When the 119Sn Mössbauer spectrum of Ag7Zn2Sn2 (Cm) is calculated with r2SCAN, the Sn Mössbauer isomer shift with respect to CaSnO$_{3}$ or SnO$_{2}$ is 2.08 mm/s, the quadrupole splitting ΔE$_{Q}$ of Sn is -0.66 mm/s, the V$_{zz}$(Sn) is 7.80 ×10²¹ V/m² and the (V$_{xx}$ − V$_{yy}$)/V$_{zz}$ at the Sn site is 0.39.

We ran BEEF-vdW on Cu$_{2}$PSe$_{4}$ (I$\bar{4}$2m) and found that its electronic DOS in a window of about ±0.4 eV centered on the Fermi energy is 0.659 states/eV per atom.

We ran r2SCAN on LaRh$_{3}$Bi (Imma) and found that its V$_{zz}$(La) is -5.07 ×10²¹ V/m², its (V$_{xx}$ − V$_{yy}$)/V$_{zz}$ at the La site is 0.14, its La quadrupolar coupling magnitude is 25.3 MHz, its highest-frequency La NQR line is 5.40 MHz, its V$_{zz}$(Bi) is 48.9 ×10²¹ V/m² and its (V$_{xx}$ − V$_{yy}$)/V$_{zz}$ at the Bi site is 0.12.

We ran r2SCAN+U on TlFeBr$_{2}$F (P4/mmm) and found that its magnetization M is 0.00 μB per atom.

When BaPuO4 (Pbcm) is calculated with r2SCAN+U, the Pu-site μ$_{spin}$ magnitude (incl. SOC) is 1.72 μ_B and the net spin moment with SOC is 1.89 μB per formula unit.

We ran r2SCAN on Sc$_{4}$ZrIn (Pmmm) and found that its In quadrupolar coupling magnitude is 320 MHz and its highest-frequency In NQR line is 52.9 MHz.

When electrons as charge carriers in monoclinic BaF7Ta (P2_1/m) is calculated with r2SCAN+SOC (remark: The electrons are so heavy that they may hop rather than move in bands, which the calculation assumes), the thermopower at 600 K for a doping level of 1e+18 cm⁻³ is -823 uV/K, the thermopower at 600 K for a doping level of 1e+19 cm⁻³ is -625 uV/K, the thermopower at 600 K for a doping level of 1e+20 cm⁻³ is -426 uV/K and the thermopower at 600 K for a doping level of 1e+21 cm⁻³ is -225 uV/K.

We ran r2SCAN+SOC on LaAsS (Pnma) (remark: The undoped crystal's own electrons and holes change the coefficient by 10 μV/K or more up to 10¹⁸ per cm³ at 300 K, up to 10¹⁹ at 600 K and up to 10²⁰ at 900 K, and the second set's often at heavier doping and lower temperature too. Those values, of which some even have their sign reversed, hang on the gap, and on giving electrons and holes the same relaxation time. r2SCAN usually makes a gap too narrow. HSE06 gives these bands a gap of 0.10 eV) and found that its thermoelectric power of the undoped crystal parallel to the c axis at 300 K is 33 uV/K, its thermoelectric power of the undoped crystal parallel to the c axis at 600 K is 28 uV/K and its thermoelectric power of the undoped crystal parallel to the c axis at 900 K is 4 uV/K.

When V$_{4}$Fe (C2/m) is calculated with r2SCAN, the imaginary part of the dielectric constant due to interband transitions at 0.5 eV is 95, the imaginary part of the dielectric constant due to interband transitions at 0.75 eV is 67, the imaginary part of the dielectric constant due to interband transitions at 1 eV is 53, the imaginary part of the dielectric constant due to interband transitions at 1.25 eV is 42, the imaginary part of the dielectric constant due to interband transitions at 1.5 eV is 35 and the imaginary part of the dielectric constant due to interband transitions at 2 eV is 27.

We ran r2SCAN on WMo$_{2}$Ni (P4/mmm) and found that its bulk modulus B$_{0}$ is 264 GPa.

We ran r2SCAN+U on Li$_{6}$PuO$_{6}$ (R$\bar{3}$m) and found that its average Bader charge of Li is 0.89 e, its average Bader charge of Pu is 2.65 e and its average Bader charge of O is -1.33 e.

We ran r2SCAN+U+rVV10 on Mo$_{3}$N$_{2}$Cl$_{11}$ (Pca2$_{1}$) and found that its m$_{e}$*[001] is 15 m₀, its effective electron mass in the b direction is 27 m₀ and its electron effective mass m$_{e}$* along the a direction is 39 m₀.